compound  symmetry  case  method  remark  result
H_i at the Ti5Si3(0001)/Si(111) interface  -  incorporated dose: 1.95x10^14 at/cm2  r²SCAN  an idealized interface; this method failed its lab check  electron SBH 0.46 eV; Schottky barrier height for holes 0.32 eV
KIn2TiCl6  P-1  -  r2SCAN+U+rVV10  -  calculated VBM–CBM gap 1.46 eV
monoclinic F5 Fe3 O2  P21/c  -  r2SCAN+U  -  calculated density 4.21 g/cm³; formation energy with respect to competing phases 33 meV atom⁻¹
ZnIn3PTe2Se2  P1  -  HSE06  -  cell volume per atom 29.9 Å³/atom
ScFePt6  P4/mmm  -  r²SCAN  -  Fe magnetic moment 3.64 μB
Ti4SiN3  P63/mmc  (10-10) surface, ending in Si (out of Ti2SiN2) over 2 Ti (out of Ti4N2), 2 N (out of Ti2SiN2), Ti2Si (out of Ti2SiN2), Ti2N2 (out of Ti4N2), Ti2N2 (out of Ti2SiN2) and Ti2SiN2  r²SCAN  -  surface energy γ 1.65 J/m2
LaRuCoB2  I-4m2  -  HSE06  -  lowest optical phonon frequency at Γ (imaginary shown as negative) 101.5 1/cm
quaternary Heusler MnCoNiSn  F-43m  -  SCAN  -  D(E) averaged from about 0.2 eV below to about 0.2 eV above EF 0.233 states/eV per atom; mean magnitude of the group velocity on the Fermi surface 7.635 10⁵ m/s; spin polarization near EF 35.83 %; maximum local spin moment 3.833 μB